We ran r2SCAN with HSE06 band edges on strontium at the indium position in ZnInGaO$_4$ (R3m) (at the defect's most favorable μ limit) (remark: further charges may be stable) and found that its E$_f$(q = +1, E$_F$ = E$_{VBM}$) is 3.58 eV, its E$_f$(q = 0, E$_F$ = E$_{VBM}$) is 2.73 eV and its E$_f$(q = -1, E$_F$ = E$_{VBM}$) is 3.42 eV.
When Th6Mn23-type Y$_6$Fe$_{23}$ (Fm$\bar{3}$m) is calculated with r2SCAN meta-GGA, the Y 4d orbital occupancy per atom is 2.3, the normalized first moment of the occupied Y 4d projected density of states about E$_F$ is -1.84 eV, the Fe 3d orbital occupancy per atom is 6.7 and the normalized first moment of the occupied Fe 3d projected density of states about E$_F$ is -2.36 eV.
We ran r2SCAN+rVV10 on KAlTe$_2$ (I4/mcm) and found that its occupied Te 5p band centre relative to the VBM is -1.67 eV.
We ran r2SCAN meta-GGA on Cu$_4$SiP$_{10}$ (R3m) and found that its principal component of the electric field gradient at the silicon site is -2.26 ×10²¹ V/m² and its η$_Q$(Si) is 0.00.
When Ca2CoHfO6 (P21/c) is calculated with r2SCAN+U, the hull distance is 68 meV per atom, the mass density is 6.07 g/cc and the ΔH$_f$ (incl. SOC) is -2.800 eV atom⁻¹.
When PbAs$_2$O$_6$ (P$\bar{3}$1m) is calculated with r2SCAN meta-GGA, the modulus of rigidity (G) is 61.9 GPa, the Young's modulus is 160 GPa, the Poisson ratio is 0.29, the mass density is 6.57 g/cc, the bulk modulus under hydrostatic loading is 122 GPa and the universal elastic anisotropy index is 1.2. When it is measured, the density is 6.42 g/cm³ (288 K, specific gravity 15/15 C, crystalline salt).
When Ca3Pa2ZrN6 (C2/m) is calculated with r2SCAN meta-GGA, the Bader volume averaged over Ca sites is 12.4 Å³, the Bader volume averaged over Pa sites is 17.0 Å³, the Bader volume averaged over Zr sites is 12.3 Å³ and the Bader volume averaged over N sites is 15.4 Å³.
When ordered MgSnAs$_{0.5}$P$_{1.5}$ (C2) is calculated with r2SCAN+rVV10, the modulus of rigidity (G) is 27.8 GPa, the Young's modulus is 72.5 GPa, the Poisson ratio is 0.30, the mass density is 3.71 g/cc, the bulk modulus under hydrostatic loading is 61.8 GPa and the universal elastic anisotropy index is 0.81.
When CdIr$_3$ (Imm2) is calculated with r2SCAN meta-GGA, the average DOS within approximately ±0.4 eV of the Fermi level is 0.678 states/eV per atom and the frequency of the highest optical mode at Γ in the computed cell is 228.4 1/cm.
When Fm-3m LaS(100) on Fm-3m YSe(100) is calculated with r2SCAN+rVV10, the work of separation is 1.48 J m-2, the minimum atom–atom distance between film and substrate is 2.76 Å and the work function of LaS minus that of YSe is -0.552 eV.
We ran HSE06 hybrid DFT on BaCa$_2$LaIr (P4/mmm) and found that its computed VBM–CBM gap is 0.00 eV.
We ran HSE06+D3 on B4 MgS (spin polarization neglected) and found that its E$_f$ is -1.61 eV atom⁻¹. In experiments on MgS (Fm-3m), the formation enthalpy is -346 kJ/mol (298.15 K).